First-principles data

Compound  Symmetry  System  Theory  Remark  Maximum zone-center phonon frequency (no LO-TO splitting) [cm⁻¹]
CuAgCoBr4  I-4  +3% uniaxial strain along [110]  r2SCAN meta-GGA  without LO-TO splitting  235
SbB₃N₄  #8  -  r²SCAN+rVV10  without LO-TO splitting  1407